Q: What does DFT-r2SCAN give for CoVP in Pnma?
A: The longitudinal sound velocity is 7.70 km s⁻¹, the shear sound velocity is 4.59 km s⁻¹, the v_m is 5.08 km s⁻¹, the Debye temperature T_D is 672 K and the minimum lattice thermal conductivity is 1.9 W m⁻¹ K⁻¹.